DFT results

crystal & symmetry & functional & bulk resistivity times mean free path along the axis where the product is largest [×10⁻¹⁶ Ω m²] & spin polarization of the current [%] \\
\hline
Am$_{2}$SSe$_{2}$ & Cmcm & r2SCAN+rVV10 & 55.0 & 100 \\